Compound  Space group  Method  Result
Na₂SiO₂(OH)₂·5H₂O  P2₁  r²SCAN+rVV10  upper bound on the polarization switching barrier 201 meV per atom; upper bound on the polar well depth 62.9 meV per atom; excess energy of the non-polar reference phase over the polar crystal 62.9 meV per atom
O₄WY  C2  r²SCAN+U  upper bound on the polarization switching barrier 204 meV per atom
alpha-Bi₂O₅Se  Aem2  r²SCAN+rVV10  upper bound on the polarization switching barrier 50.2 meV per atom; upper bound on the polar well depth 50.2 meV per atom; upper limit of the intrinsic coercive field 111 MV/cm; excess energy of the non-polar reference phase over the polar crystal 50.2 meV per atom